At the r²SCAN+rVV10 level, CsSbO3 (Fd-3m) shows a magnetic moment per formula unit of 0.00 μB. According to optB86b-vdW, Pt2Te3 (R-3) has a net moment per formula unit of 0.00 μB. At the rev-vdW-DF2 level, CuMoO4 (Cmcm) (remark: other calculations of this phase find no net moment) shows a net moment per formula unit of 1.00 μB. According to r2SCAN meta-GGA, orthorhombic HgAl2Te4 (No. 31) has a total spin moment of 0.00 μB per formula unit.